{"formula": "monoclinic C2H10AlB5N2O10", "sg": "Pc", "xc": "r2SCAN+rVV10", "energy above hull [meV/atom]": 46, "cohesive energy [eV/atom]": 5.33, "density [g/cm³]": 1.85}
{"formula": "beta-UO2(OH)2", "xc": "r2SCAN+rVV10", "mean Bader charge (U) [e]": 3.09, "mean Bader charge (O) [e]": -1.09, "mean Bader charge (H) [e]": 0.64}
{"formula": "Immm Nb3B4(001) on P4/mbm Hf3Si2(100)", "xc": "r2SCAN+rVV10", "work of separation [J/m²]": 4.29, "shortest distance across [Å]": 2.58, "contact potential [eV]": 0.74}
{"formula": "rhombohedral ordered Hg0.5Zn0.5Se0.5S0.5", "sg": "R3m", "xc": "r2SCAN, at 300 K with vibrations", "volume at 300 K with vibrations by r2SCAN [Å³ per atom]": 24.45}
{"formula": "monoclinic CuAu", "sg": "C2/m", "xc": "r²SCAN", "mean Bader basin volume (Cu) [Å³]": 11.1, "mean Bader basin volume (Au) [Å³]": 17.9}
{"formula": "wurtzite GaN", "case": "C–B complex (C_N–B_Ga)", "xc": "r²SCAN", "binding energy (positive if they attract) (B_Ga(0) + C_N(0) → B_Ga–C_N(0)) [eV]": 0.40}
{"formula": "NiIr2O6", "sg": "P321", "xc": "r2SCAN+U", "elastic constant (C11) [GPa]": 391, "elastic constant (C12) [GPa]": 175, "elastic constant (C13) [GPa]": 191, "elastic constant (C33) [GPa]": 281, "elastic constant (C44) [GPa]": 171, "elastic constant (C14) [GPa]": 2.1}
{"formula": "orthorhombic CaNiPdAl5", "sg": "Imm2", "xc": "r²SCAN", "resistivity times mean free path along worst axis [×10⁻¹⁶ Ω m²]": 18.0}
{"formula": "Tm2O2S(0001) [P-3m1] on Sr2Si(001) [Pnma]", "xc": "r2SCAN+rVV10 with HSE06 band edges", "remark": "4f levels left out", "valence offset (film less substrate) [eV]": -2.75, "conduction offset (film less substrate) [eV]": 0.59}
{"formula": "C12H16Cl4N2O6Pt", "sg": "P-1", "xc": "r2SCAN+rVV10", "mean Bader basin volume (N) [Å³]": 12.8, "mean Bader basin volume (H) [Å³]": 3.8, "mean Bader basin volume (Pt) [Å³]": 19.9, "mean Bader basin volume (C) [Å³]": 9.1, "mean Bader basin volume (O) [Å³]": 17.6, "mean Bader basin volume (Cl) [Å³]": 30.0}
{"formula": "hexagonal SrCo2In9", "sg": "P6/mmm", "xc": "r²SCAN", "permittivity at 633 nm (ε1)": -2.3, "permittivity at 633 nm (ε2)": 30}
{"formula": "Rb2SbBr6", "sg": "Fm-3m", "xc": "r2SCAN+rVV10", "elastic constant (C11) [GPa]": 26.0, "elastic constant (C12) [GPa]": 14.3, "elastic constant (C44) [GPa]": 11.4}
{"formula": "rocksalt BaTe", "case": "-1.5% biaxial strain parallel to (001)", "xc": "r²SCAN", "energy relative to the unstrained cell [meV/atom]": 5.573, "mean in-plane stress, positive in tension [GPa]": -1.334}
{"formula": "orthorhombic Mg5Zn6Al", "sg": "Immm", "xc": "r²SCAN", "field gradient Vzz (Al) [×10²¹ V/m²]": 0.27, "field gradient's asymmetry (Al)": 0.63, "quadrupole coupling size (Al) [MHz]": 0.960, "highest NQR line (Al) [MHz]": 0.270}
{"formula": "Ni2PdSi4", "sg": "R-3m", "xc": "r2SCAN with the coupling to phonons", "Sommerfeld coefficient γ in r2SCAN, with any correction for spin-orbit coupling [mJ/(mol K²)]": 5.70}
{"formula": "hexagonal Y2O2(CN2)", "sg": "P6_3/mmc", "xc": "r²SCAN", "bulk modulus [GPa]": 130}